Computed values

Q: What does DFT-PBEsol give for CsTmS₂ (No. 194) (remark: other calculations of this phase find no net moment)?
A: The magnetic moment is 1.99 μB per formula unit.

Q: What does PBE+U give for K₂Ni₃O₄ (No. 15)?
A: The magnetic moment is 0.00 μB per formula unit.

Task: estimate the DFT (r2SCAN) result for beta-Fe₂PO₅ (remark: not the ground state).
Answer: magnetic moment 9.00 μB per formula unit

Task: estimate the DFT (r2SCAN) result for NdTm₃S₆ (No. 11) (remark: 4f moments left out).
Answer: magnetic moment 0.00 μB per formula unit

Q: What does PBEsol+SOC give for La₂Rh₄CoNiB₂ (No. 139) (remark: another spin order may be lower)?
A: The magnetic moment is 0.52 μB per formula unit.

Q: What does DFT (r2SCAN) give for Pd3PtSb4 (P63/mmc)?
A: The magnetic moment is 0.00 μB per formula unit.

Q: What does r2SCAN+rVV10 give for Tl₂MnCl₄ (No. 11)?
A: The magnetic moment is 0.00 μB per formula unit.

Q: What does DFT (r2SCAN) give for B2 HoCd (remark: 4f moments left out)?
A: The magnetic moment is 0.00 μB per formula unit.

Task: estimate the DFT-PBEsol result for MnNiTe₂ (No. 164).
Answer: magnetic moment 3.27 μB per formula unit

Task: estimate the DFT (r2SCAN) result for Sr₂ZnAl₃ (No. 8).
Answer: magnetic moment 0.00 μB per formula unit

Q: What does DFT (r2SCAN) give for Zn₁₉S₁₈ (No. 156)?
A: The magnetic moment is 0.00 μB per formula unit.

Task: estimate the DFT (r2SCAN) result for CsVN₂ (No. 227).
Answer: magnetic moment 0.00 μB per formula unit

Q: What does DFT (r2SCAN) give for KPtB (Cmce)?
A: The magnetic moment is 0.00 μB per formula unit.

Q: What does r2SCAN+rVV10 give for CrSiSe₃ (No. 148)?
A: The magnetic moment is 0.00 μB per formula unit.

Task: estimate the hybrid DFT (HSE06) result for SnGe₂O₆ (No. 162).
Answer: magnetic moment 0.00 μB per formula unit

Task: estimate the r2SCAN+U result for GdNi7O12 (Im-3).
Answer: magnetic moment 14.0 μB per formula unit

Task: estimate the DFT (r2SCAN) result for LiGeF₅ (No. 15).
Answer: magnetic moment 0.00 μB per formula unit

Task: estimate the DFT (r2SCAN) result for ZrCoBe (Pnma).
Answer: magnetic moment 0.00 μB per formula unit

Q: What does r2SCAN+rVV10 give for YUPo₄ (No. 44)?
A: The magnetic moment is 0.00 μB per formula unit.

Task: estimate the DFT (r2SCAN) result for Ag2Mg2SiO5 (C2).
Answer: magnetic moment 0.00 μB per formula unit

Q: What does DFT (r2SCAN) give for SrCoAl₄ (No. 51)?
A: The magnetic moment is 0.00 μB per formula unit.

Q: What does DFT (r2SCAN) give for BaCa7Mn15BeP16 (Cm) (remark: the magnetic order is undecided)?
A: The magnetic moment is 5.00 μB per formula unit.

Task: estimate the DFT (r2SCAN) result for Fe₃CoPd₄ (No. 123) (remark: another spin order may be lower).
Answer: magnetic moment 12.59 μB per formula unit

Q: What does DFT (r2SCAN) give for Sc₃Ga₂Ge₃ (No. 63)?
A: The magnetic moment is 0.00 μB per formula unit.

Task: estimate the r2SCAN+rVV10 result for AgCdUCl₆ (No. 2).
Answer: magnetic moment 3.00 μB per formula unit

Q: What does DFT (r2SCAN) give for Ta₂VN₅ (No. 63)?
A: The magnetic moment is 0.00 μB per formula unit.

Q: What does DFT (r2SCAN) give for Ni₂Au₃Zn₂Ga (No. 123)?
A: The magnetic moment is 0.00 μB per formula unit.

Q: What does DFT-PBEsol give for ScSbMn₂O₆ (No. 146) (remark: not the ground state)?
A: The magnetic moment is 10.0 μB per formula unit.

Task: estimate the DFT (r2SCAN) result for lithium metahafnate (No. 71).
Answer: magnetic moment 0.00 μB per formula unit

Q: What does DFT (r2SCAN) give for Ti₃Si (No. 86)?
A: The magnetic moment is 0.00 μB per formula unit.

Q: What does DFT-PBE give for Co₃Au (No. 221) (remark: another spin order may be lower)?
A: The magnetic moment is 5.16 μB per formula unit.

Task: estimate the r2SCAN+rVV10 result for Li12Mn4SO11 (Amm2) (remark: not the ground state).
Answer: magnetic moment 16.00 μB per formula unit